DFT results

vdW-DF3-opt2 predicts that CaBi2Te4 [R-3m, rhombohedral] has a unit-cell volume (hexagonal axes) of 714.8 Å³ and a number of atoms in the cell of 21.
r²SCAN gives YAgSn [P-6m2] a cell volume of 142.9 Å³, a number of atoms in the cell of 6 and a volume per atom of 23.81 Å³.
GGA-PBEsol gives Ta5NbW6 [Immm] a cell volume V of 396.1 Å³ and a number of formula units Z of 2.
r²SCAN gives Zr2AlGe [P21/m, monoclinic] a volume of the conventional unit cell of 153.9 Å³ and a number of formula units Z of 2.
r²SCAN gives GdHg4Cd3 [Im-3m, cubic] a conventional cell volume of 379.8 Å³ and a number of formula units Z of 2.
PET-MAD-S 1.6 (machine-learned potential) gives disodium hexachlorostannate [Fm-3m, cubic] a conventional cell volume (Z = 4) of 942.0 Å³.
GGA-PBE gives TaNbVC2 [R3m, rhombohedral] a unit cell volume (hexagonal axes, Z = 3) of 180.8 Å³ and a volume per atom of 12.05 Å³.
r²SCAN predicts that ordered In0.5Al0.5Cl2 [I41/a, tetragonal] has a unit cell volume of 704.6 Å³ and a number of atoms in the cell of 24.
AM05 predicts that In2PdNi [P4/mmm] has a cell volume of 64.39 Å³, a number of atoms in the cell of 4 and a volume per atom of 16.10 Å³.
HSE predicts that Ta3TiCr2Pt2 [I4mm] has a unit cell volume of 245.6 Å³, a number of formula units Z of 2 and a volume per atom of 15.35 Å³.
GGA-PBEsol gives Ti2Ge5C7 [R3m, rhombohedral] a volume of the conventional unit cell (hexagonal axes, Z = 3) of 513.4 Å³ and a volume per atom of 12.22 Å³.
r²SCAN predicts that ordered Hf0.5Zr0.5O2 [P212121, orthorhombic] has a volume of the conventional unit cell (24 atoms) of 268.1 Å³.